Simulation summary

Calculations on Bi$_{4}$Se$_{3}$Te$_{3}$ (Cm) with r2SCAN+rVV10 yield an exfoliation energy of 18.1 meV/Å², an exfoliation energy of 57 meV/atom and a layer step in vacuum level of 0.23 eV.
With r2SCAN+U, we obtain for CsLuMnO$_{3}$ (Cmcm) an energy above hull of 54 meV/atom and a density of 6.09 g/cm³.
With r2SCAN+rVV10, we obtain for YbPo (Fm-3m) an interband ε2 (0.5 eV) of 10, an interband ε2 (0.75 eV) of 7.0, an interband ε2 (1 eV) of 5.4, an interband ε2 (1.25 eV) of 5.1, an interband ε2 (1.5 eV) of 5.2 and an interband ε2 (2 eV) of 2.4.
With PET-MAD-S 1.6 (machine-learned potential), we obtain for BeMg$_{3}$S$_{4}$ (P$\bar{4}$3m) an energy of formation of -1.52 eV/atom.
Calculations on CsRbS$_{2}$SeSi (C2/m) with r2SCAN+rVV10 yield a band centre from the valence band top (filled shells, Se 4p) of -1.03 eV, an electrons per atom (filled shells, S 3p) of 4.9 and a band centre from the valence band top (filled shells, S 3p) of -2.12 eV.
With r2SCAN+rVV10, we obtain for Cl$_{6}$K$_{3}$Sc (R$\bar{3}$) an electrons per atom (filled shells, K 3p) of 6.0, a band centre from the valence band top (filled shells, K 3p) of -10.93 eV, an electrons per atom (filled shells, Sc 3d) of 1.5, an electrons per atom (filled shells, Cl 3p) of 5.6 and a band centre from the valence band top (filled shells, Cl 3p) of -0.92 eV.
Calculations on yttrium oxynitrate (Aem2) with r2SCAN+rVV10 yield an exfoliation energy of 17.1 meV/Å², an exfoliation energy of 22 meV/atom, a layer ionisation energy of 8.23 eV and a layer electron affinity of 4.67 eV.
With r2SCAN+U, we obtain for Cs6Cr2O7 (P21/c) a mean electron mass of 31.00 m_e.
With r2SCAN, we obtain for AlPt$_{4}$Sn$_{3}$Y$_{2}$ (P$\bar{4}$m2) an interband ε2 (0.5 eV) of 60, an interband ε2 (0.75 eV) of 33, an interband ε2 (1 eV) of 28, an interband ε2 (1.25 eV) of 19, an interband ε2 (1.5 eV) of 15 and an interband ε2 (2 eV) of 8.8.
Calculations on Mg$_{2}$O$_{8}$V$_{3}$ (C2/m) with r2SCAN+U yield a spontaneous polarisation of 0.0 μC/cm².
Calculations on the (112) CuAu-ordered AsGa$_{2}$Sb surface (P$\bar{4}$m2) with the study of adsorption in HSE06+D4 (starting from r2SCAN's structures) yield an adsorption energy of H by HSE06+D4 of 0.57 eV.
With r2SCAN, we obtain for K$_{2}$MnS$_{4}$Zn$_{2}$ (C2/m) a nearest neighbours (Zn–S) of 2.28 Å, a nearest neighbours (Mn–S) of 2.57 Å and a nearest neighbours (K–S) of 3.26 Å.